Simulation summary

r²SCAN+DMFT at 600 K with a fixed double counting predicts that Sc3HfFe2Co2Sn4 (Pm, no. 6) (double counting: fixed, bands: r2scan, kelvin: 600) has a smaller of the magnetic-ion shares of the valence and conduction band edge states in DMFT, taken as 0 when no gap exists or a wide band sets it of 0.00 %.